Simulation summary

CuMg2Ca2P3 (P63/mmc), neutral phosphorus-on-copper antisite defect, 48-atom cell, from the pure elements; r²SCAN; formation energy E_f 1.37 eV
Pt2Sn2HfS10 (P3m1), neutral missing sulfur atom (site 10 of 10), 45-atom cell, from the pure elements; r²SCAN (remark: doubtful: it includes the strain energy of another functional's geometry); formation energy E_f 4.30 eV
Mo2W3Ta2 (C2/m), neutral molybdenum-on-tungsten antisite defect (8-fold site), 28-atom cell, from the pure elements; r²SCAN; formation energy E_f -0.06 eV
PtSe (P42/mmc), neutral missing platinum atom, Pt-rich; r²SCAN; formation energy E_f 1.61 eV